Computed values

## orthorhombic NbRhNi (space group Amm2, no. 38)
GGA-PBEsol results
unit cell volume: 165.5 Å³
number of atoms in the cell: 12

## rhombohedral Ag3NbS3Se (space group R3m, no. 160)
r²SCAN results
unit cell volume (hexagonal axes, Z = 3): 673.4 Å³

## triclinic TiGeSn2S4Se4 (space group P1, no. 1)
DFT-LDA results
unit cell volume: 260.8 Å³
number of atoms in the cell: 12
volume per atom: 21.73 Å³

## HfZrO4 (space group I-4m2)
GGA-PBE results
unit cell volume (12 atoms): 173.2 Å³

## monoclinic KInSe2 (space group C2/c, no. 15)
SCAN results
unit cell volume: 2038 Å³
number of formula units Z: 16

## tetragonal PbCaRu2O6 (space group I-42m, no. 121)
GGA-PBEsol results
remark: doubtful
unit cell volume (Z = 2): 232.5 Å³

## trigonal Hg6S2SeTe3 (space group P3m1, no. 156)
r²SCAN results
unit cell volume (12 atoms): 374.9 Å³
volume per atom: 31.24 Å³

## tetragonal strontium thioaluminate (space group I422, no. 97)
HSE results
unit cell volume: 331.0 Å³
number of formula units Z: 2

## Ca2GaSi (space group Amm2)
PET-MAD-S 1.6 (machine-learned potential) results
unit cell volume (Z = 2): 199.8 Å³

## monoclinic SnTiSe2Te2 (space group P2/m, no. 10)
r2SCAN+rVV10 results
unit cell volume: 165.7 Å³
number of atoms in the cell: 6

## tetragonal BaCdAg2Te2F2 (space group P4mm, no. 99)
GGA-PBEsol results
unit cell volume: 175.5 Å³
number of atoms in the cell: 8

## monoclinic sulfate of potash (space group C2/m, no. 12)
GGA-PBE results
unit cell volume (Z = 4): 467.9 Å³

## orthorhombic SrNi2B2 (space group Cmcm, no. 63)
r²SCAN results
unit cell volume (20 atoms): 300.0 Å³

## orthorhombic PbSnI4 (space group Pmm2, no. 25)
r2SCAN+rVV10 results
unit cell volume (6 atoms): 254.6 Å³

## tetragonal Cu8As (space group I4/mmm, no. 139)
r2SCAN+rVV10 results
unit cell volume: 213.1 Å³
number of atoms in the cell: 18

## KCoO2 (space group P4/nmm)
r2SCAN+rVV10 results
remark: not the ground state
unit cell volume: 112.9 Å³
number of atoms in the cell: 8

## tetragonal AlB2P2As (space group I-4m2, no. 119)
GGA-PBEsol results
unit cell volume (12 atoms): 179.8 Å³

## Na2V2B2O9 (space group R-3)
r²SCAN results
unit cell volume (hexagonal axes): 587.7 Å³
number of formula units Z: 3

## 2H-tungsten(IV) telluride
rev-vdW-DF2 results
unit cell volume: 153.9 Å³
number of formula units Z: 2

## cubic HgCdTe2 (space group F-43m, no. 216)
MACE-MPA-0 (machine-learned potential) results
unit cell volume: 2362 Å³
number of formula units Z: 16

## trigonal Ga5Al3Sb3As5 (space group P3m1, no. 156)
DFT-LDA results
unit cell volume: 391.0 Å³
number of formula units Z: 1
volume per atom: 24.44 Å³

## tetragonal Ta2MoGa (space group P4/mmm, no. 123)
optB88-vdW results
unit cell volume (Z = 1): 67.10 Å³

## SrPbBr4 (space group P4/nmm)
rev-vdW-DF2 results
unit cell volume (Z = 2): 381.1 Å³

## Sc2Pt4ZnCd (space group Cmmm)
MACE-MPA-0 (machine-learned potential) results
unit cell volume: 268.3 Å³
number of atoms in the cell: 16

## trigonal Sc2Zr3N4 (space group P-3m1, no. 164)
r²SCAN results
unit cell volume: 118.2 Å³
number of formula units Z: 1

## monoclinic TiSi3O8 (space group C2/m, no. 12)
SevenNet-0+D3(BJ) (machine-learned potential) results
unit cell volume (Z = 2): 204.2 Å³

## tetragonal Cr2CoGe (space group P4/mmm, no. 123)
GGA-PBEsol results
unit cell volume (4 atoms): 45.51 Å³
volume per atom: 11.38 Å³

## orthorhombic LuBiCl6 (space group Amm2, no. 38)
r2SCAN+rVV10 results
unit cell volume: 382.4 Å³
number of formula units Z: 2

## TlAlF6 (space group P21/c)
r2SCAN+rVV10 results
unit cell volume (16 atoms): 203.4 Å³

## tetragonal Fe5Pt4Ni (space group P4/mmm, no. 123)
PET-OMat-S (machine-learned potential) results
unit cell volume (Z = 1): 134.7 Å³

## monoclinic LaC2IO6 (space group C2/c, no. 15)
r²SCAN results
unit cell volume (40 atoms): 606.8 Å³

## B1 titanium(IV) carbide
GFN1-xTB (tight binding) results
unit cell volume (8 atoms): 78.39 Å³